Simulation summary

We ran r2SCAN on Na2S [R3m] and found that its volume of the unit cell (hexagonal axes) is 606.1 Å³ and its number of atoms in the cell is 27.